Computed values

Calculations on GaHf₄InPt₄Sb₂ (#82) with GGA-PBEsol yield a cell volume V of 490.9 Å³ and a number of formula units Z of 2.